[DFT (r2SCAN)] monoclinic aluminum(III) oxide (P2_1/m): ΔHf = -3.21 eV atom⁻¹; vs measured: Al2O3 (phase not stated): formation enthalpy -1676 kJ/mol (298.15 K)
[PET-OMat-S (machine-learned potential)] cubic ordered Co3Si0.5Ge0.5 (Fm-3m): ΔHf = -0.15 eV atom⁻¹
[MACE-MPA-0 (machine-learned potential)] monoclinic Ge2BiGaTe5 (Cm): ΔHf = -0.14 eV atom⁻¹
[r²SCAN+rVV10] triclinic C26H26F6N8O6Si (P-1): ΔHf = -0.47 eV atom⁻¹
[rev-vdW-DF2] cubic GaMnFe2 (Fm-3m): ΔHf = -0.09 eV atom⁻¹
[hybrid DFT (HSE06)] orthorhombic Bi2GeO5 (Cmc2_1): ΔHf = -1.38 eV atom⁻¹
[RPA@r²SCAN] tetragonal Fe2CdSiP (I4mm): ΔHf = -0.13 eV atom⁻¹
[MACE-MPA-0 (machine-learned potential)] monoclinic ZnCdMg4S6 (P2/m): ΔHf = -1.10 eV atom⁻¹